{"formula": "orthorhombic TlRh3O6", "sg": "Cmmm, no. 65", "xc": "r²SCAN", "mass density [g/cm3]": 8.74, "formation energy ΔE_cp relative to the most competing phases [meV atom⁻¹]": 15, "cohesive energy per atom [eV/atom]": 4.46, "density of states at the Fermi level [per eV per atom]": 0.34}
{"formula": "tetragonal Sc2RuTl", "sg": "P4/mmm, no. 123", "xc": "r²SCAN", "mass density [g/cm3]": 8.34, "formation energy ΔE_cp relative to the most competing phases [meV atom⁻¹]": -24, "cohesive energy per atom [eV/atom]": 4.66, "density of states at the Fermi level [per eV per atom]": 0.33}
{"formula": "monoclinic Sr2Mg2ZnGa3Si4", "sg": "Cm, no. 8", "xc": "r²SCAN", "mass density [g/cm3]": 4.133, "avg. NN distance r_NN [angstrom]": 2.710, "a [angstrom]": 16.10, "unit-cell parameter b [angstrom]": 4.532, "c-axis lattice parameter [angstrom]": 7.592, "lattice parameter β (conventional cell) [deg]": 117.7}
{"formula": "tetragonal ScAuP2", "sg": "P4/nmm, no. 129", "xc": "r²SCAN", "mass density [g/cm3]": 7.37}
{"formula": "glassy Hf0.4Ta0.23Te0.37O2.115", "xc": "r²SCAN+rVV10", "remark": "a learned potential made the glass", "ρ [g/cm3]": 7.29}
{"formula": "monoclinic Ni3RuSi4", "sg": "Pm, no. 6", "xc": "r²SCAN", "mass density [g/cm3]": 6.56, "formation energy ΔE_cp relative to the most competing phases [meV atom⁻¹]": 7, "cohesive energy per atom [eV/atom]": 5.39, "density of states at the Fermi level [per eV per atom]": 0.20}
{"formula": "glassy Sb0.08Te0.75Se0.17", "xc": "r²SCAN+rVV10", "remark": "a learned potential made the glass", "ρ [g/cm3]": 5.569, "Young's modulus (Y) [GPa]": 18.6, "mean coordination number": 2.30, "average bond length [angstrom]": 2.778, "formation energy relative to the pure elements [eV/atom]": 0.0725}
{"formula": "tetragonal Sr2Pb2GdCu3O8", "sg": "P4/mmm, no. 123", "xc": "r²SCAN", "mass density [g/cm3]": 7.69}
{"formula": "orthorhombic MnRh3Sb4", "sg": "Pmc2_1, no. 26", "xc": "r²SCAN+rVV10", "mass density [g/cm3]": 8.90, "formation energy ΔE_cp relative to the most competing phases [meV atom⁻¹]": 70, "cohesive energy per atom [eV/atom]": 4.46, "density of states at the Fermi level [per eV per atom]": 0.21}
{"formula": "hexagonal CuCdSi3As5", "sg": "P6_3/mmc, no. 194", "xc": "r²SCAN+rVV10", "mass density [g/cm3]": 5.11, "formation energy ΔE_cp relative to the most competing phases [meV atom⁻¹]": 269, "cohesive energy per atom [eV/atom]": 3.39, "density of states at the Fermi level [per eV per atom]": 0.09}
{"formula": "tetragonal Au2NiSn", "sg": "P4/mmm, no. 123", "xc": "PBEsol", "mass density [g/cm3]": 14.46, "avg. NN distance r_NN [angstrom]": 2.821, "a [angstrom]": 3.989, "c-axis lattice parameter [angstrom]": 4.122, "mean Au-site bond distance (CN = 12) [angstrom]": 2.852}
{"formula": "rhombohedral Sb2Se2S", "sg": "R-3m, no. 166", "xc": "rVV10", "mass density [g/cm3]": 5.29, "formation energy ΔE_cp relative to the most competing phases [meV atom⁻¹]": -3, "density of states at the Fermi level [per eV per atom]": 0.00}
{"formula": "tetragonal Ta2VFe", "sg": "P4/mmm, no. 123", "xc": "r²SCAN", "mass density [g/cm3]": 13}
{"formula": "triclinic Sc4Ti3O12", "sg": "P-1, no. 2", "xc": "r²SCAN", "mass density [g/cm3]": 4.20, "cohesive energy per atom [eV/atom]": 6.98}
{"formula": "tetragonal RbKFe2P2", "sg": "P4mm, no. 99", "xc": "r²SCAN+rVV10", "mass density [g/cm3]": 3.03}
{"formula": "non-crystalline Fe0.69Co0.18Y0.13", "xc": "r²SCAN", "remark": "a learned potential made the glass", "ρ [g/cm3]": 7.123, "formation energy relative to the pure elements [eV/atom]": 0.081}
{"formula": "orthorhombic As4S", "sg": "Pmma, no. 51", "xc": "r²SCAN", "mass density [g/cm3]": 4.03, "cohesive energy per atom [eV/atom]": 2.91, "observed": "As4S (duranusite, Pmna): density 4.53 g/cm³"}
{"formula": "CaMg30VO32", "sg": "P4/mmm", "xc": "r²SCAN+U", "mass density [g/cm3]": 3.65, "formation energy ΔE_cp relative to the most competing phases [meV atom⁻¹]": 20}
{"formula": "Pr2Co14Al3", "sg": "R-3m", "xc": "r²SCAN", "mass density [g/cm3]": 7.67}
{"formula": "orthorhombic BaTi8NbGa26AlO5", "sg": "Amm2, no. 38", "xc": "r²SCAN", "mass density [g/cm3]": 6.57, "formation energy ΔE_cp relative to the most competing phases [meV atom⁻¹]": 109, "cohesive energy per atom [eV/atom]": 4.12, "density of states at the Fermi level [per eV per atom]": 0.25}
{"formula": "monoclinic VP2O6", "sg": "C2/c, no. 15", "xc": "r²SCAN+U", "mass density [g/cm3]": 3.13, "formation energy ΔE_cp relative to the most competing phases [meV atom⁻¹]": 13}
{"formula": "ScHgAl", "sg": "F-43m", "xc": "SCAN", "mass density [g/cm3]": 6.99}
{"formula": "monoclinic SbNOF6", "sg": "P2_1, no. 4", "xc": "r²SCAN+rVV10", "mass density [g/cm3]": 3.64, "formation energy ΔE_cp relative to the most competing phases [meV atom⁻¹]": -59, "cohesive energy per atom [eV/atom]": 3.67}
{"formula": "tetragonal Ta2Nb5Ir", "sg": "I4/mmm, no. 139", "xc": "r²SCAN", "mass density [g/cm3]": 12.18, "formation energy ΔE_cp relative to the most competing phases [meV atom⁻¹]": 21, "cohesive energy per atom [eV/atom]": 7.14, "density of states at the Fermi level [per eV per atom]": 0.64}